Computed values

| formula | symmetry | functional | result |
|---|---|---|---|
| CsCoRhCl6 | C2 | r²SCAN+U+rVV10 | d_NN(Rh–Cl) 2.35 Å; d_NN(Co–Cl) 2.44 Å; d_NN(Cs–Cl) 3.40 Å |
| La4TiN5 | I4 | r²SCAN | d_NN(Ti–N) 1.84 Å; d_NN(La–N) 2.45 Å |
| MnCo3 | P4/mmm | r²SCAN | Co–Co nearest-neighbor distance 2.46 Å; d_NN(Mn–Co) 2.46 Å |
| Rb3CeNd2Se6 | C2/m | r²SCAN+rVV10 | d_NN(Nd–Se) 2.98 Å; d_NN(Ce–Se) 2.99 Å; d_NN(Rb–Se) 3.43 Å |
| Nb4GaGe | P4/mcc | r²SCAN | Ga–Ga nearest-neighbor distance 2.62 Å; Ge–Ge nearest-neighbor distance 2.62 Å; d_NN(Nb–Ge) 2.69 Å |
| NaAuUS3 | Cmcm | r²SCAN | d_NN(Au–S) 2.31 Å; d_NN(U–S) 2.70 Å; d_NN(Na–S) 2.89 Å |
| Y4CuAl12 | Im-3m | r²SCAN | d_NN(Cu–Al) 2.50 Å; Al–Al nearest-neighbor distance 2.80 Å; d_NN(Y–Al) 3.04 Å |
| ScZrCo | Cmc21 | r²SCAN | d_NN(Zr–Co) 2.61 Å; d_NN(Sc–Co) 2.66 Å |
| Sc3ZnIn2 | P4/mmm | r²SCAN | d_NN(Sc–Zn) 2.88 Å; d_NN(Sc–In) 3.07 Å |
| SrICl | P21/m | r²SCAN+rVV10 | d_NN(Sr–Cl) 2.88 Å; d_NN(Sr–I) 3.38 Å |
| Ca2Pt4Ga3Bi | P-4m2 | r²SCAN | d_NN(Pt–Ga) 2.42 Å; d_NN(Pt–Bi) 2.76 Å; d_NN(Ca–Pt) 3.19 Å |
| Y5In2Si2 | Cmce | r²SCAN | Si–Si nearest-neighbor distance 2.62 Å; d_NN(Y–Si) 2.93 Å; d_NN(Y–In) 3.13 Å |